When MgZrRh (Pnma) is calculated with r2SCAN meta-GGA, the single-crystal elastic constant C44 is 49.1 GPa, the single-crystal elastic constant C55 is 31.7 GPa and the single-crystal elastic constant C66 is 38.1 GPa.

When Ba₃Sr₃As₄P₂ (P6̄2m) (at 600 K) is calculated with r2SCAN+rVV10, the a-axis lattice thermal conductivity of a single 100 nm grain is 1.1 W/(m·K), the intragranular κ_lat along the b axis (grain size 100 nm) is 1.1 W/(m·K) and the intragranular κ_lat along the c axis (grain size 100 nm) is 1.2 W/(m·K).

When C₁₄H₂₀O₆ (P1̄) is calculated with r2SCAN+rVV10, the electron effective mass along [100] is 6.5 m_e and the effective electron mass at 15° to the [111] direction is 47 m_e.

We ran r2SCAN+U on LaBiNiGeO₆ (R3) and found that its formation energy per atom is -2.16 eV atom⁻¹.

When La₃CuGe₂ (Pnma) is calculated with r2SCAN meta-GGA, the formation energy per atom is -0.77 eV atom⁻¹.

We ran r2SCAN meta-GGA on LiScP₂O₇ (P2₁) and found that its bandgap (r2SCAN, SOC not included) is 5.54 eV.

When MnHgF₂ (C2/m) is calculated with r2SCAN meta-GGA, the net magnetization is 0.00 Bohr magnetons per atom.

We ran r2SCAN+rVV10 on non-crystalline B-C-H (37 at.% C and 15 at.% H, balance B, 2.484 g/cm3) (remark: a learned potential made the glass; the glass is under strong stress) and found that its average Born effective charge of B is 0.78 e, its average Born effective charge of C is -1.02 e and its average Born effective charge of H is 0.02 e.